Computed values

crystal & space group & case & functional & remark & result \\
\hline
rhombohedral SrNiSe2O8 & R-3, rhombohedral & - & r²SCAN+U & - & number of electrons in occupied 3d states per Ni atom 8.2; Ni 3d-band center vs. VBM (occupied states) -2.03 eV; number of electrons in occupied 4p states per Se atom 1.4; Se 4p-band center vs. VBM (occupied states) -5.59 eV; number of electrons in occupied 2p states per O atom 4.9; O 2p-band center vs. VBM (occupied states) -2.51 eV \\
C2/m CuAl(001) on Fm-3m MnO(100) & - & - & r²SCAN+rVV10 & - & d_min (film–substrate) 1.89 angstrom; dipole-induced potential shift at the interface 1.44 eV \\
hexagonal Zr4C2BiS & P-6m2, hexagonal & - & r2SCAN & - & imaginary part of the dielectric constant due to interband transitions at 3 eV 9.6; imaginary part of the dielectric constant due to interband transitions at 5 eV 11 \\
trigonal K2CsI3 & P-3m1, trigonal & - & PBEsol & - & wavenumber of the lowest-lying optical phonon at the Brillouin zone centre (negative if imaginary) 37.68 cm-1 \\
Bi2PdO4 & P4/ncc & holes & r²SCAN+SOC & The undoped crystal's own electrons and holes change the coefficient by 10 μV/K or more up to 10¹⁹ per cm³ at 300 K, up to 10²⁰ at 600 K and up to 10²⁰ at 900 K, and the second set's often at heavier doping and lower temperature too. Those values hang on the gap, and on giving electrons and holes the same relaxation time. r2SCAN usually makes a gap too narrow. HSE06 gives these bands a gap of 1.43 eV & absolute Seebeck coefficient S(T = 900 K) at doping level N = 1e+18 cm⁻³ 10 μV/K; absolute Seebeck coefficient S(T = 900 K) at doping level N = 1e+19 cm⁻³ 23 μV/K; absolute Seebeck coefficient S(T = 900 K) at doping level N = 1e+20 cm⁻³ 132 μV/K; absolute Seebeck coefficient S(T = 900 K) at doping level N = 1e+21 cm⁻³ 130 μV/K \\
orthorhombic SnAg2PbS4 & I222, orthorhombic & - & HSE06 & - & volume 24.5 Å³ per atom \\
monoclinic Sc2TmK3O6 & C2/m, monoclinic & - & HSE06 & 4f levels left out & calculated direct gap Eg^dir 5.62 eV \\
BaMg2Pb2 & P4/nmm & - & r2SCAN & - & CIELAB lightness L* 77; color coordinate a* -4; CIELAB b* (+ yellow, − blue) -6; C* 8 \\
rhombohedral AlCdSbTe & R3m, rhombohedral & - & Boltzmann equation in r²SCAN+rVV10 & - & relative coherence contribution to the lattice thermal conductivity at 300 K (BTE, r2SCAN) 0.47 %; r2SCAN Boltzmann-transport lattice thermal conductivity anisotropy (highest/lowest direction) at 300 K 1.40; r2SCAN BTE phonon thermal conductivity κph in the direction of poorest heat conduction at 300 K 6.47 W/m-K; average phonon linewidth-to-frequency ratio at 300 K from the Boltzmann transport equation with r2SCAN 1.01 %; κl,avg (300 K, phonon BTE, r2SCAN) 8.18 W/m-K \\
ThCr2Si2-type Ru2BaAs2 & - & (101) face, 7.8 Å thick & r2SCAN & - & work function Φ 4.15 eV \\
V3Mn2Al3 & Immm & - & r2SCAN & - & volume 14.0 Å³ per atom \\
tetragonal ordered Cd0.25Zn0.75Se & P-4m2, tetragonal & - & r²SCAN and r²SCAN+rVV10 & signs depend on the cell's orientation & r51 (electronic contribution) 2.34 pm/V; r13 (electronic contribution) 2.35 pm/V \\